r²SCAN predicts that ordered BeSnAs₀.₅P₁.₅ in C2, #5 has an isochoric specific heat at 298 K of 0.391 J/(g K).
HSE06 predicts that NbCrBa₂O₆ in P6₃/mmc, #194 has a computed least direct gap of 3.23 eV.